Formula & Symmetry & Functional & Result \\
\hline
CrPO$_{5}$ & Cc, monoclinic & DFT-PBEsol & maximum local spin moment 0.787 μ_B \\
CaF (calcium monofluoride) & P4/nmm, tetragonal & r2SCAN+rVV10 & worst-axis ρ$_{0λ}$ 577 ×10⁻¹⁶ Ω m² \\
YbTi(PO4)2 & C2/m & r2SCAN+U & plasma frequency 0.48 eV; r.m.s. Fermi speed 0.60 ×10⁵ m/s; ρ$_{0λ}$ product 145 ×10⁻¹⁶ Ω m²; lowest Drude plasma frequency 0.06 eV; ħω_p (max) 0.71 eV; resistivity × MFP along the best axis 64.2 ×10⁻¹⁶ Ω m² \\
YGaPo$_{2}$ & R$\bar{3}$m, rhombohedral & r2SCAN+rVV10 & DOS at the Fermi level (SOC included) 0.02 per eV per atom \\